Calculated properties

## rhombohedral BiFeO3 (space group R3c)
the RPA on the spins' coupling (on r2SCAN+U's orbitals) results
FM stabilisation energy in the random-phase approximation (RPA): -190 meV per magnetic atom
single-anion-mediated magnetic coupling from the RPA: -31.7 meV

## Ca3Mo2O7 (space group Cc)
the RPA on the spins' coupling (on r2SCAN+U's orbitals) results
FM stabilisation energy in the random-phase approximation (RPA): -73 meV per magnetic atom
single-anion-mediated magnetic coupling from the RPA: -18.3 meV